Computed values

InSbTe₃ in R3m, #160, temperature: 300, bands: hse06, doping: 19; Boltzmann transport at a constant relaxation time (r2SCAN's bands fitted to HSE06's, with spin-orbit coupling); thermopower at n = 10¹⁹ cm⁻³ and T = 300 K within the constant scattering time approximation -267 μV K⁻¹; m*_cond (10¹⁹ electrons/cm³, 300 K) 0.22 m₀; Nv*K* for 10¹⁹ electrons/cm³ at T = 300 K 7.5; power factor S²σ at optimal electron doping at 300 K for a relaxation time of 10 fs 18.7 μW/(cm K²); doping-optimised n-type power factor along the most favourable axis at 300 K for a 10 fs scattering time 18.9 μW/(cm K²); thermoelectric power factor (PF) anisotropy ratio, best/worst axis, with electron doping optimized for the best axis (T = 300 K) 1.0